Simulation summary

PdPtH6 (R-3, No. 148), (10-10)-plane biaxial strain: -1.6%
functional: TM
electronic DOS in a window of about ±0.2 eV centered on the Fermi energy: 0.149 states/eV per atom
strain energy: 0.908 meV atom⁻¹
average in-plane stress (tensile positive): -1.284 GPa

RuSF (P3m1)
functional: rVV10
electronic DOS in a window of about ±0.2 eV centered on the Fermi energy: 0.832 states/eV per atom
mean Fermi velocity ⟨vF⟩: 1.416 10⁵ m/s
near-EF spin polarization: -37.88 %
maximum atom-resolved spin moment: 0.361 μB

AgCu3Al2 (Cmmm, No. 65)
functional: GGA-PBEsol
electronic DOS in a window of about ±0.2 eV centered on the Fermi energy: 0.250 states/eV per atom

TiTaNbN3 (P3m1, No. 156), under an applied pressure of 3 GPa
functional: GGA-PBEsol
electronic DOS in a window of about ±0.2 eV centered on the Fermi energy: 0.427 states/eV per atom

TiAlBr6 (R-3)
functional: rVV10
electronic DOS in a window of about ±0.2 eV centered on the Fermi energy: 0.544 states/eV per atom
near-EF spin polarization: 99.97 %
maximum atom-resolved spin moment: 0.870 μB

YIr2B2 (Fddd, No. 70), (010) face, 4.6 Å slab
functional: r²SCAN+SOC
electronic DOS in a window of about ±0.2 eV centered on the Fermi energy: 0.609 states/eV per atom

BaMgAu2Zn2 (P-3m1, No. 164)
functional: GGA-PBEsol
electronic DOS in a window of about ±0.2 eV centered on the Fermi energy: 0.495 states/eV per atom
shear modulus (VRH average): 23.92 GPa
VRH Young's modulus: 63.71 GPa
elastic stiffness constant C11: 120.8 GPa
elastic stiffness constant C12: 58.34 GPa
elastic stiffness constant C13: 36.72 GPa

Zr2BS MAX phase
functional: rSCAN
electronic DOS in a window of about ±0.2 eV centered on the Fermi energy: 0.402 states/eV per atom

Co5Pd2 (C2/m, No. 12)
functional: WC
electronic DOS in a window of about ±0.2 eV centered on the Fermi energy: 0.964 states/eV per atom
near-EF spin polarization: -73.35 %
maximum atom-resolved spin moment: 1.756 μB

Sc4AsSb2Bi (P2/m, No. 10), (001) in-plane biaxial strain of -3.6%, no out-of-plane cell relaxation
functional: OFR2
electronic DOS in a window of about ±0.2 eV centered on the Fermi energy: 0.168 states/eV per atom

ThSi2-type YSi2 (I4_1/amd, No. 141), (110) in-plane biaxial strain of +3%, no out-of-plane cell relaxation
functional: HSE
electronic DOS in a window of about ±0.2 eV centered on the Fermi energy: 0.261 states/eV per atom
strain energy: 21.40 meV atom⁻¹
average in-plane stress (tensile positive): 5.637 GPa

Hg2PoTe (P4/mmm, No. 123), [110] axis strained uniaxially by +2%
functional: MS-B86bl
electronic DOS in a window of about ±0.2 eV centered on the Fermi energy: 0.582 states/eV per atom
mean Fermi velocity ⟨vF⟩: 8.318 10⁵ m/s
strain energy: 2.889 meV atom⁻¹
tension-positive uniaxial stress: 1.433 GPa

Zr4Ta2C5 (C2/m), (110) surface, 9.3 Å film
functional: r²SCAN
electronic DOS in a window of about ±0.2 eV centered on the Fermi energy: 0.471 states/eV per atom

BiSb2Te4 (R-3m), sheet, 1 layer
functional: BEEF-vdW
remark: doubtful
electronic DOS in a window of about ±0.2 eV centered on the Fermi energy: 0.519 states/eV per atom

La2BiAs (P4/mmm), at 1.5 GPa
functional: AM05
electronic DOS in a window of about ±0.2 eV centered on the Fermi energy: 0.123 states/eV per atom

FeCo2Ni4 (R3m, No. 160), (11-20) face, 3.7 Å slab
functional: r²SCAN
electronic DOS in a window of about ±0.2 eV centered on the Fermi energy: 0.851 states/eV per atom
near-EF spin polarization: -65.88 %
maximum atom-resolved spin moment: 3.168 μB